{"compound": "rhombohedral AcNaSeTe", "space_group": "No. 160", "method": "DFT (r2SCAN)", "volume of the unit cell (hexagonal axes) [Å³]": 405.7, "number of formula units Z": 3}
{"compound": "cubic Pd6RhMg4As6", "space_group": "No. 229", "method": "DFT (r2SCAN)", "volume of the unit cell [Å³]": 557.9, "number of formula units Z": 2}
{"compound": "orthorhombic W3Ta4Ti", "space_group": "No. 47", "method": "DFT-PBEsol", "volume of the unit cell (Z = 1) [Å³]": 133.0}
{"compound": "orthorhombic Ag5PS4Cl2", "space_group": "No. 38", "method": "DFT (r2SCAN)", "volume of the unit cell [Å³]": 516.7, "number of atoms in the cell": 24, "volume per atom [Å³]": 21.53}